Calculated properties

Crystal & Symmetry & Method & Result & measured \\
\hline
MoNbCa₂O₆ & C2/m & r²SCAN+U shifted to the HSE06 gap & RI at 589 nm (almost normal to the bc plane) 2.58; refractive index at 589 nm for light polarized at 40° to b 2.67; refractive index n for 589 nm light polarised at 40° to the c axis 2.71 & - \\
CuAgK₂Cl₄ & Imma & r²SCAN+rVV10 shifted to the HSE06 gap & refractive index n along [100] at λ = 589 nm 1.71; refractive index for 589 nm light polarised parallel to the b-axis 1.71; c-axis refractive index at 589 nm 1.79 & - \\
FeCdNa₂Cl₆ & P1 & r²SCAN+U shifted to the HSE06 gap & RI (λ = 589 nm, close to the ac-plane normal) 1.80; refractive index n for 589 nm light polarised at 51° to the c axis 1.81; principal refractive index at 589 nm (23° from a) 1.82 & - \\
C₂₈H₂₂N₂O₁₈Sm₂ & P-1 & r²SCAN+rVV10 shifted to the HSE06 gap & refractive index at 589 nm for light polarized at 18° to b 1.67; principal refractive index at 589 nm (42° from a) 1.83; refractive index n for 589 nm light polarised at 50° to the c axis 2.07 & - \\
Zn₂SrF₆ & P-31m & r²SCAN shifted to the HSE06 gap & real part of the refractive index at 589 nm with the electric field perpendicular to c 1.46; c-axis refractive index at 589 nm 1.45 & - \\
K₂TeF₆ & P31c & r²SCAN shifted to the HSE06 gap & real part of the refractive index at 589 nm with the electric field perpendicular to c 1.59; c-axis refractive index at 589 nm 1.51 & - \\
Ba2Hf3Se8 & C2/m & r²SCAN+rVV10 shifted to the HSE06 gap & RI at 589 nm (almost normal to the bc plane) 2.78; refractive index n for 589 nm light polarised at 5° to the c axis 2.99; refractive index for 589 nm light polarised parallel to the b-axis 3.23 & - \\
LiUO₂(PO₄)·4H₂O & P4/n & r²SCAN+rVV10 shifted to the HSE06 gap & real part of the refractive index at 589 nm with the electric field perpendicular to c 1.59; c-axis refractive index at 589 nm 1.68 & - \\
CeY₃B₄O₁₂ & R32 & r²SCAN+U shifted to the HSE06 gap & real part of the refractive index at 589 nm with the electric field perpendicular to c 1.71; c-axis refractive index at 589 nm 1.66 & - \\
BaV₂O₄(SeO₃)₂·H₂O & P2₁/c & r²SCAN shifted to the HSE06 gap & refractive index n for 589 nm light polarised at 38° to the c axis 1.98; principal refractive index at 589 nm (36° from a) 2.13; refractive index for 589 nm light polarised parallel to the b-axis 2.26 & - \\
MgN₂H₆I₂ & C2/m & r²SCAN+rVV10 shifted to the HSE06 gap & principal refractive index at 589 nm (11° from a) 1.80; refractive index for 589 nm light polarised parallel to the b-axis 1.87; refractive index n for 589 nm light polarised at 12° to the c axis 1.88 & - \\
MgCr2O4 & Cmcm & r²SCAN+U shifted to the HSE06 gap & refractive index n along [100] at λ = 589 nm 2.17; refractive index for 589 nm light polarised parallel to the b-axis 2.15; c-axis refractive index at 589 nm 2.15 & MgCr2O4 (picrochromite, cubic, Fd-3m): refractive index = 2 (at 589 nm) \\
ZnPb₂O₂I₂ & C2/m & r²SCAN+rVV10 shifted to the HSE06 gap & 589 nm index of refraction with vibration direction nearly normal to (001) 2.49; refractive index for 589 nm light polarised parallel to the b-axis 2.59; principal refractive index at 589 nm (8° from a) 2.78 & - \\
KNaNp2Br8 & P-1 & r²SCAN+rVV10 shifted to the HSE06 gap & principal refractive index at 589 nm (34° from a) 1.76; refractive index at 589 nm for light polarized at 43° to b 1.83; refractive index n for 589 nm light polarised at 23° to the c axis 1.89 & - \\
KBeP3O9 & P212121 & r²SCAN shifted to the HSE06 gap & refractive index n along [100] at λ = 589 nm 1.52; refractive index for 589 nm light polarised parallel to the b-axis 1.52; c-axis refractive index at 589 nm 1.53 & - \\
CaSbAsO6 & P-31c & r²SCAN shifted to the HSE06 gap & real part of the refractive index at 589 nm with the electric field perpendicular to c 1.86; c-axis refractive index at 589 nm 1.79 & - \\
cobalt orthoborate & P2₁2₁2 & r²SCAN+U shifted to the HSE06 gap & refractive index n along [100] at λ = 589 nm 1.90; refractive index for 589 nm light polarised parallel to the b-axis 1.87; c-axis refractive index at 589 nm 1.87 & Co3(BO3)2 (Pnnm): refractive index = 1.84 (at 589 nm, least principal value), refractive index = 1.89 (at 589 nm, greatest principal value) \\
C₁₅H₁₅N₃O₅Zn & P-1 & r²SCAN+rVV10 shifted to the HSE06 gap & principal refractive index at 589 nm (31° from a) 1.58; refractive index at 589 nm for light polarized at 45° to b 1.85; refractive index n for 589 nm light polarised at 55° to the c axis 1.96 & - \\
α-BiB3O6 & C2 & r²SCAN shifted to the HSE06 gap + SOC & refractive index for 589 nm light polarised parallel to the b-axis 1.80; refractive index n for 589 nm light polarised at 52° to the c axis 1.82; principal refractive index at 589 nm (36° from a) 1.94 & refractive index = 1.7585 (single crystal, least principal value) \\
CsHgTe & Immm & r²SCAN+rVV10 shifted to the HSE06 gap & refractive index n along [100] at λ = 589 nm 4.71; refractive index for 589 nm light polarised parallel to the b-axis 2.28; c-axis refractive index at 589 nm 2.86 & - \\
Li₂KRbS₂ & P4mm & r²SCAN shifted to the HSE06 gap & real part of the refractive index at 589 nm with the electric field perpendicular to c 1.95; c-axis refractive index at 589 nm 1.97 & - \\
C₁₂H₁₂Cl₂CuN₄O₁₀ & P-1 & r²SCAN+rVV10 shifted to the HSE06 gap & principal refractive index at 589 nm (55° from a) 1.51; refractive index at 589 nm for light polarized at 22° to b 1.81; refractive index n for 589 nm light polarised at 28° to the c axis 1.82 & - \\
AuRbBr₃ & C2/m & r²SCAN+rVV10 shifted to the HSE06 gap & refractive index for 589 nm light polarised parallel to the b-axis 1.30; refractive index n for 589 nm light polarised at 6° to the c axis 1.87; RI at 589 nm (almost normal to the bc plane) 2.24 & - \\
FrCuAlF6 & Imma & r²SCAN shifted to the HSE06 gap & refractive index n along [100] at λ = 589 nm 1.51; refractive index for 589 nm light polarised parallel to the b-axis 1.46; c-axis refractive index at 589 nm 1.47 & - \\
C₉H₁₅N₃O₆S & P-1 & r²SCAN+rVV10 shifted to the HSE06 gap & refractive index at 589 nm for light polarized at 51° to b 1.59; refractive index at 589 nm for light polarized at 41° to b 1.91; refractive index n for 589 nm light polarised at 37° to the c axis 1.97 & - \\
WPrN₃ & R3c & r²SCAN shifted to the HSE06 gap & real part of the refractive index at 589 nm with the electric field perpendicular to c 3.90; c-axis refractive index at 589 nm 3.35 & - \\
Pu₂NaRb₃Se₆ & C2/m & r²SCAN+rVV10 shifted to the HSE06 gap & refractive index n for 589 nm light polarised at 18° to the c axis 2.37; refractive index at 589 nm for light polarized at 20° to b 2.96; principal refractive index at 589 nm (15° from a) 3.16 & - \\
PuLiNaBr₆ & P-31c & r²SCAN+rVV10 shifted to the HSE06 gap & real part of the refractive index at 589 nm with the electric field perpendicular to c 2.11; c-axis refractive index at 589 nm 2.29 & - \\
Ag₃PS₃ & C2/c & r²SCAN shifted to the HSE06 gap & refractive index n for 589 nm light polarised at 3° to the c axis 2.74; refractive index for 589 nm light polarised parallel to the b-axis 2.78; RI at 589 nm (almost normal to the bc plane) 2.80 & - \\